With PBEsol+DMFT, we obtain for CoAg3Zn4 [P4/mmm] an electronic heat capacity coefficient γ of 7.416 mJ/(mol K²).
With r2SCAN+DMFT at 600 K with a fixed double counting, we obtain for Ti3Ge [I-4] a magnetic ions' share of the states at the poorer edge of the gap by DMFT, taken as 0 if there is no gap or a wide band sets it of 0.00 % and an electronic heat capacity coefficient by DMFT of 10.96 mJ/(mol K²).
Calculations on GeAs [No. 160] with r2SCAN+rVV10 yield an energy above hull of 20 meV/atom, a cohesive energy of 3.60 eV/atom, a states at Fermi level of 0.02 per eV per atom, an unenhanced Sommerfeld coefficient of 0.10 mJ/(mol K²) and a density of 5.08 g/cm³. As measured, GeAs (tetragonal high-pressure phase (distorted NaCl), quenched, I4mm) has a density of 6.1 g/cm³ (X-ray density).
Calculations on barium copper sulfide (BaCu₃S₃) [No. 223] (element: Ba) with r2SCAN, harmonic yield a ratio of the lowest phonon gap's upper edge to its lower (1 if there is no gap) by r2SCAN of 1.21, a zero-point energy by r2SCAN of 30.5 meV per atom, a vibrational entropy at 298 K by r2SCAN of 266.0 J/(mol K), a mean frequency of Ba's vibrations by r2SCAN of 45 cm⁻¹ and a mean force constant of Ba by r2SCAN of 19 N/m.
Calculations on palladium platinum arsenide (PdPt₃As) [No. 63] with r²SCAN yield an energy above hull of 41 meV/atom, a cohesive energy of 4.98 eV/atom, a states at Fermi level of 0.47 per eV per atom, an unenhanced Sommerfeld coefficient of 5.50 mJ/(mol K²), a density of 15.75 g/cm³ and a formation energy with spin-orbit coupling of -0.155 eV/atom.
With r2SCAN+rVV10, we obtain for cesium platinum selenide (CsPt₂Se₃) [No. 166] an isochoric heat capacity (50 K) of 59.4 J/(mol K), an isochoric heat capacity (100 K) of 105.0 J/(mol K), an isochoric heat capacity (200 K) of 135.0 J/(mol K), an isochoric heat capacity (298 K) of 142.8 J/(mol K), an isochoric heat capacity (600 K) of 148.2 J/(mol K) and an isochoric heat capacity (1000 K) of 148.8 J/(mol K).
Calculations on K2C3O3N3H [Cmcm] with r²SCAN yield an isochoric heat capacity (50 K) of 48 J/(mol K), an isochoric heat capacity (100 K) of 92 J/(mol K), an isochoric heat capacity (200 K) of 133 J/(mol K), an isochoric heat capacity (298 K) of 164 J/(mol K), an isochoric heat capacity (600 K) of 228 J/(mol K) and an isochoric heat capacity (1000 K) of 264 J/(mol K).
Calculations on gold arsenide (AuAs₄) [No. 14] with r²SCAN yield an energy above hull of 46 meV/atom, a cohesive energy of 2.96 eV/atom, a states at Fermi level of 0.27 per eV per atom, an unenhanced Sommerfeld coefficient of 3.20 mJ/(mol K²), a density of 7.30 g/cm³ and a formation energy with spin-orbit coupling of 0.021 eV/atom.
With r²SCAN, we obtain for Sc3GeS2 [Immm] an energy above hull of 0.0 meV/atom, a cohesive energy of 5.41 eV/atom, a states at Fermi level of 0.29 per eV per atom, an unenhanced Sommerfeld coefficient of 4.14 mJ/(mol K²) and a density of 3.99 g/cm³.
With r²SCAN, we obtain for tantalum zirconium boride (TaZrB₄) [No. 191] a lowest optical phonon at the zone centre (negative if imaginary) of 170.9 cm⁻¹, a mean linear thermal expansion coefficient at 300 K of 5.302 10⁻⁶/K, a thermal expansion coefficient across the c axis at 300 K of 3.840 10⁻⁶/K, a thermal expansion coefficient along the c axis at 300 K of 8.224 10⁻⁶/K, a mean Grüneisen parameter at 300 K of 1.571 and a heat capacity at constant pressure at 300 K of 98.70 J/(mol K).
Calculations on a (1 1 0)-oriented surface of iridium nickel oxide (IrNiO₄) [No. 109] (film thickness 6.6 Å) with PBEsol+DMFT yield an electronic heat capacity coefficient γ of 11.796 mJ/(mol K²).
With r2SCAN+rVV10, we obtain for Eu₃Ge₂As₄ [No. 14] an energy above hull of 0.0 meV/atom, a cohesive energy of 4.05 eV/atom, a states at Fermi level of 0.40 per eV per atom, an unenhanced Sommerfeld coefficient of 8.46 mJ/(mol K²) and a density of 6.57 g/cm³.
With r²SCAN, we obtain for Y3Pd7P4 [C2/m] an energy above hull of 13 meV/atom, a cohesive energy of 4.97 eV/atom, a states at Fermi level of 0.56 per eV per atom, an unenhanced Sommerfeld coefficient of 18.5 mJ/(mol K²) and a density of 8.10 g/cm³.
Calculations on strontium iron germanide (SrFeGe₂) [No. 11] with r²SCAN yield an energy above hull of 116 meV/atom, a cohesive energy of 3.87 eV/atom, a states at Fermi level of 0.38 per eV per atom, an unenhanced Sommerfeld coefficient of 3.60 mJ/(mol K²) and a density of 5.73 g/cm³.
With r2SCAN+U, we obtain for yttrium manganese oxide (YMnO₃) [No. 185] a vibrational entropy (50 K) of 4.0 J/(mol K), a vibrational entropy (100 K) of 19.0 J/(mol K), a vibrational entropy (200 K) of 57.5 J/(mol K), a vibrational entropy (298 K) of 92.5 J/(mol K), a vibrational entropy (600 K) of 168.5 J/(mol K) and a vibrational entropy (1000 K) of 229.5 J/(mol K).
Calculations on intermetallic Ti₂MnFe [No. 225] with PBEsol+DMFT yield an electronic heat capacity coefficient γ of 13.996 mJ/(mol K²).
Calculations on ordered NiIn₀.₅Ga₀.₅ [No. 123] with r²SCAN yield an energy above hull of 74 meV/atom, a cohesive energy of 3.88 eV/atom, a states at Fermi level of 0.42 per eV per atom, an unenhanced Sommerfeld coefficient of 2.00 mJ/(mol K²) and a density of 9.25 g/cm³.
With r²SCAN, we obtain for L21 Co₂FeGe a heat capacity at constant pressure at 300 K of 93.2 J/(mol K), a specific heat at 300 K of 0.379 J/(g K) and an electrons part of heat capacity of 0.4 J/(mol K).
Calculations on intermetallic Ti₂RhPt₅ [No. 55] with r²SCAN yield an energy above hull of 0.0 meV/atom, a cohesive energy of 6.32 eV/atom, a states at Fermi level of 0.45 per eV per atom, an unenhanced Sommerfeld coefficient of 8.56 mJ/(mol K²), a density of 16.42 g/cm³ and a formation energy with spin-orbit coupling of -0.903 eV/atom.
Calculations on Nb2C [P-3m1] with r²SCAN yield a specific heat at 300 K of 0.305 J/(g K) and an electrons part of heat capacity of 0.6 J/(mol K).
Calculations on NaLiNb2O4 [P-3m1] with r²SCAN yield a vibrational entropy (50 K) of 2.4 J/(mol K), a vibrational entropy (100 K) of 17.6 J/(mol K), a vibrational entropy (200 K) of 69.6 J/(mol K), a vibrational entropy (298 K) of 123.2 J/(mol K), a vibrational entropy (600 K) of 242.4 J/(mol K) and a vibrational entropy (1000 K) of 340.0 J/(mol K).
With r²SCAN, we obtain for intermetallic Nb₂RhGa [No. 47] an energy above hull of 76 meV/atom, a cohesive energy of 5.72 eV/atom, a states at Fermi level of 0.56 per eV per atom, an unenhanced Sommerfeld coefficient of 5.24 mJ/(mol K²) and a density of 9.39 g/cm³.
Calculations on cobalt boride (Co₂B) [No. 140] with PBEsol+DMFT at 600 K with a fixed double counting, paramagnetic yield a paramagnet's gap by DMFT of 0.0 eV, a mass enhancement by DMFT of 1.79, an electronic heat capacity coefficient γ by DMFT, per formula unit of 32.9 mJ/(mol K²), a largest instantaneous local moment along one axis by DMFT of 1.49 μB and a paramagnet's largest lasting local moment along one axis by DMFT of 0.46 μB. When it is measured, the band gap is 0 eV (a metal, no gap) and the Sommerfeld coefficient is 13.401 mJ/(mol K²).
Calculations on intermetallic Pt₇Cu [No. 225] with r²SCAN yield a vibrational entropy (50 K) of 41.6 J/(mol K), a vibrational entropy (100 K) of 124.0 J/(mol K), a vibrational entropy (200 K) of 243.2 J/(mol K), a vibrational entropy (298 K) of 319.2 J/(mol K), a vibrational entropy (600 K) of 456.0 J/(mol K) and a vibrational entropy (1000 K) of 557.6 J/(mol K).